Simulation summary

Calculations on OsLaH6 (R-3m) with SCAN+rVV10 yield a volume per atom of 9 Å³/atom.

With r²SCAN with HSE06 band edges, we obtain for substitutional Tm on the Ti site (Tm_Ti) in Ti3O3N2 (Cmcm) (4c site at fractional coordinates (0, 0.2, 0.25), chemical potentials from the compound's predicted decomposition products) an E_f(q = 0, EF = E_VBM) of 3.54 eV and an E_f(q = -1, EF = E_VBM) of 3.54 eV.